DFT results

We ran r2SCAN+D3(BJ) on C14H8Se2 [P21/c] and found that its bulk elastic modulus is 11 GPa. When Sn₂GeSi [C2/m] is calculated with MACE-MPA-0 (machine-learned potential), the bulk elastic modulus is 54 GPa. We ran r2SCAN on neodymium gallium borate [R32] and found that its bulk elastic modulus is 192 GPa. When CaMg₄Ag₅ [P4/mmm] is calculated with r2SCAN, the bulk elastic modulus is 62 GPa. When La₆SnP₂Te₃ [C2/m] is calculated with r2SCAN+rVV10, the bulk elastic modulus is 62 GPa. We ran r2SCAN on Ca2MgPd2 [Immm] and found that its bulk elastic modulus is 59 GPa. We ran OFR2 on awaruite (FeNi₃) and found that its bulk elastic modulus is 229 GPa. When NaMg2V3O10 [P-1] is calculated with r2SCAN, the bulk elastic modulus is 78 GPa. When Mn₂CrGe [F-43m] is calculated with r2SCAN, the bulk elastic modulus is 96 GPa. We ran r2SCAN+rVV10 on C6H18O8P2Zn [C2/c] and found that its bulk elastic modulus is 17 GPa. When HfZr3Sb2P2 [P3m1] is calculated with PET-OMat-S (machine-learned potential), the bulk elastic modulus is 116 GPa. We ran r2SCAN on InSiP₃ [Pnma] and found that its bulk elastic modulus is 76 GPa.